Crystal & Space group & Functional & Remark & Mean electron effective mass [m_e] \\
\hline
NaH2SeI & Pmma & r²SCAN+rVV10 & - & 0.35 \\
AgCsLa2Se4 & Cmcm & r²SCAN+rVV10 & - & 0.86 \\
AlGaSTe & P3m1 & r²SCAN+rVV10 & - & 0.54 \\
scheelite-type LuVO4 & I41/a & DFT (PBEsol) & - & 2.04 \\
F6MgRu & R-3 & r2SCAN meta-GGA & - & 41.00 \\
LiO4Ti2 & C2/m & r²SCAN+U & - & 4.40 \\
InPSi & R3m & r2SCAN meta-GGA & doubtful & 0.31 \\